Q: What does r2SCAN give for Mg2RhIr2Zn5 [P4/mbm]?
A: The unscreened plasma energy of free electrons is 3.87 eV, the least unscreened plasma energy over polarisations is 2.79 eV, the lowest plasmon is 14.83 eV, the sunlight absorbed by an opaque piece is 45 %, the daylight through a 10 nm film is 33 % and the width of hyperbolic range is 0.00 eV.